Simulation summary

* Mg2CdZn2Se5 in Imm2: HSE06 hybrid DFT total magnetic moment per atom 0.00 μB per atom
* HfRhCoGa in F-43m, +1.2% shear strain between [110] and [001]: r2SCAN meta-GGA total magnetic moment per atom 0.25 μB per atom
* BaMn₂Sb₂ in I4/mmm: r2SCAN meta-GGA total magnetic moment per atom 0.00 μB per atom
* Ru₂Ir₃ in C2/c: r2SCAN meta-GGA total magnetic moment per atom 0.00 μB per atom
* gamma-titanium aluminide: DFT (PBEsol) total magnetic moment per atom 0.00 μB per atom
* Tl₂GeO₃ in Cmce: r2SCAN meta-GGA total magnetic moment per atom 0.00 μB per atom
* FePt₂Ni₆ in C2/m, (001) surface, 14.4 Å film: HSE06 hybrid DFT (remark: doubtful: the cells may be in different spin or electronic states, so their differences needn't come from the stated change) total magnetic moment per atom 1.02 μB per atom
* CaZn₇Co₁₅GaS₃₂ in R3m: r2SCAN meta-GGA total magnetic moment per atom 0.00 μB per atom
* Ba₂LaRuO₆ in R3̄, +1% uniaxial strain along [0001]: HSE06 hybrid DFT total magnetic moment per atom 0.30 μB per atom
* Ba₃Ti₄O₉ in C2: r2SCAN+U total magnetic moment per atom 0.00 μB per atom
* AgAlGeTe₄ in I4̄: HSE06 hybrid DFT total magnetic moment per atom 0.00 μB per atom
* B2 HfRu in Pm-3m: r2SCAN+D3 total magnetic moment per atom 0.00 μB per atom